Calculated properties

copper magnesium oxide Cu2MgO4 (I4_1/a), N dopant on an O site
functional: r2SCAN with HSE06 band edges
transition level ε(+1/0) measured from the VBM: 1.76 eV
transition level ε(+1/0) measured down from the CBM: 0.36 eV

rock-salt BaTe (Fm-3m), Sb dopant on a Te site
functional: DD-RSH-CAM
transition level ε(+3/+1) measured from the VBM: 0.43 eV
transition level ε(+3/+1) measured down from the CBM: 2.33 eV
transition level ε(+1/0) measured from the VBM: 0.47 eV
transition level ε(+1/0) measured down from the CBM: 2.29 eV
transition level ε(0/-1) measured from the VBM: 1.14 eV
transition level ε(0/-1) measured down from the CBM: 1.61 eV

sodium zinc phosphide NaZnP (P4/nmm), vacancy on the P sublattice
functional: HSE06
remark: further charges may be stable
transition level ε(+1/0) measured from the VBM: 1.30 eV
transition level ε(+1/0) measured down from the CBM: 0.47 eV
transition level ε(0/-1) measured from the VBM: 1.39 eV
transition level ε(0/-1) measured down from the CBM: 0.38 eV

alpha-V2O5 (Pmmn), S on O's site, site 4e at 0.25 0.1 0.49
functional: r2SCAN+rVV10 with HSE06 band edges
remark: further charges may be stable
transition level ε(+4/0) measured from the VBM: 2.29 eV
transition level ε(+4/0) measured down from the CBM: 0.97 eV

In2GeSe (I-42d), Ge vacancy
functional: DD-RSH-CAM
remark: further charges may be stable
transition level ε(+2/0) measured from the VBM: 0.51 eV
transition level ε(+2/0) measured down from the CBM: 0.04 eV

SrMg3SiN4 (I4_1/a), Li dopant on a Sr site
functional: DD-RSH-CAM
remark: further charges may be stable
transition level ε(0/-1) measured from the VBM: 0.93 eV
transition level ε(0/-1) measured down from the CBM: 3.48 eV

tetragonal Mg2TiO4, O self-interstitial
functional: r2SCAN with HSE06 band edges
remark: further charges may be stable
transition level ε(+1/0) measured from the VBM: 1.35 eV
transition level ε(+1/0) measured down from the CBM: 3.88 eV
transition level ε(0/-2) measured from the VBM: 3.58 eV
transition level ε(0/-2) measured down from the CBM: 1.66 eV

RbLuO2 (R-3m), Ce on Lu's site
functional: r2SCAN with HSE06 band edges
transition level ε(+1/0) measured from the VBM: 3.34 eV
transition level ε(+1/0) measured down from the CBM: 1.68 eV